r2SCAN+rVV10 run on Na2HgSiS4 (I-4) finished: hole mass (in the ab plane) = 1.5 m_e, hole mass (along c) = 2.5 m_e